Within PBEsol, cubic perovskite ZrBaO3 is found to have a unit cell volume of 73.30 Å³, a number of atoms in the cell of 5 and a volume per atom of 14.66 Å³. Ir3Pt2CoFe2 (space group No. 25) was studied in PBEsol, where its unit cell volume (8 atoms) equals 106.0 Å³ and its volume per atom equals 13.25 Å³. ZnAu6Ni (space group No. 225) was studied in r²SCAN, where its unit cell volume equals 519.7 Å³, its number of atoms in the cell equals 32 and its volume per atom equals 16.24 Å³. CuLa5 (space group No. 123) was studied in r2SCAN+rVV10+SOC, where its unit cell volume equals 188.8 Å³ and its number of formula units Z equals 1. Within HSE06, NiNb5 (space group No. 65) is found to have a unit cell volume of 199.1 Å³ and a number of atoms in the cell of 12. Li2ZrC3N6 (space group No. 167) was studied in r²SCAN, where its unit cell volume (hexagonal axes) equals 832.3 Å³, its number of formula units Z equals 6 and its volume per atom equals 11.56 Å³. Within PBEsol, In2GaN3 (space group No. 63) is found to have a unit cell volume of 323.7 Å³ and a number of formula units Z of 4. NiSi4B28As30 (space group No. 8) was studied in r²SCAN, where its unit cell volume (Z = 2) equals 1778 Å³. Hg5S3Se2 (space group No. 160) was studied in r²SCAN, where its unit cell volume (hexagonal axes) equals 822.6 Å³ and its number of formula units Z equals 3. Within PET-OMAD-S (machine-learned potential), HfRuAl2 (space group F-43m) is found to have a unit cell volume of 249.9 Å³, a number of atoms in the cell of 16 and a volume per atom of 15.62 Å³. Within PET-OMat-S (machine-learned potential), Co3FeMn2P3 (space group No. 38) is found to have a unit cell volume of 201.1 Å³ and a number of formula units Z of 2. Within r²SCAN, ZrGe (space group No. 63) is found to have a unit cell volume of 150.1 Å³ and a number of atoms in the cell of 8.